Computed values

* amorphous 74.2SnO₂-25.8In₂O₃ (mol%): r2SCAN with HSE06's shift (remark: a learned potential made the glass) calculated E_Tauc 2.149 eV, index of refraction at 633 nm 2.092
* amorphous Si61Ca39 oxynitride with 9% N: r2SCAN with HSE06's shift (remark: a learned potential made the glass) calculated E_Tauc 6.003 eV, index of refraction at 633 nm 1.638
* amorphous Ge21As13Te45S21: r2SCAN with HSE06's shift (remark: a learned potential made the glass; this method failed a lab check: Tauc gap, between like materials) calculated E_Tauc 0.828 eV
* a-Si₀.₉₂Zr₀.₀₈O₀.₂₂₅N₁.₁₈₃: r2SCAN with HSE06's shift (remark: a learned potential made the glass) calculated E_Tauc 3.469 eV, index of refraction at 633 nm 2.019
* amorphous 47.1HfO₂-17.6Ta₂O₅-35.3ZrO₂ (mol%): r2SCAN with HSE06's shift (remark: a learned potential made the glass) calculated E_Tauc 4.902 eV, index of refraction at 633 nm 2.129
* a-Si₀.₆₁Y₀.₃₉O₁.₁₆₁N₀.₄₂₉: r2SCAN with HSE06's shift (remark: a learned potential made the glass) calculated E_Tauc 4.88 eV, index of refraction at 633 nm 1.847